- Ge₃S₂Se₄ [P3m1]: rVV10 unit cell volume 204.0 Å³, number of formula units Z 1